Calculated properties

[PBEsol] MgLaZn2Ga (I-4m2): volume of the conventional unit cell = 203.0 Å³, number of formula units Z = 2